First-principles data

At the DFT-PBEsol level, KBiIn2I5Cl [P1] shows a unit cell volume (Z = 1) of 428.7 Å³.
According to DFT-r2SCAN, Ca2CrSbO6 [P21/c] has a unit cell volume (20 atoms) of 229.1 Å³ and a volume per atom of 11.46 Å³.
According to DFT-r2SCAN, CsK4F5 [I4/m] has a unit cell volume of 411.8 Å³ and a number of formula units Z of 2.
At the DFT-r2SCAN level, Pt₅Al₃ [Pbam, no. 55] shows a unit cell volume (16 atoms) of 232.5 Å³ and a volume per atom of 14.53 Å³.